Simulation summary

We ran DFT-r2SCAN on AlRhHf (space group P-62m, No. 189) and found that its energy above hull is 9 meV/atom, its cohesive energy is 6.04 eV/atom, its states at Fermi level is 0.52 per eV per atom, its unenhanced Sommerfeld coefficient is 3.66 mJ/(mol K²), its density is 10.16 g/cm³ and its formation energy with spin-orbit coupling is -0.906 eV/atom.

When Pt2Ta3Ti3 (space group R32, No. 155) is calculated with DFT-r2SCAN, the energy above hull is 0.0 meV/atom, the cohesive energy is 6.78 eV/atom, the states at Fermi level is 0.50 per eV per atom, the unenhanced Sommerfeld coefficient is 9.36 mJ/(mol K²), the density is 13.59 g/cm³ and the formation energy with spin-orbit coupling is -0.637 eV/atom.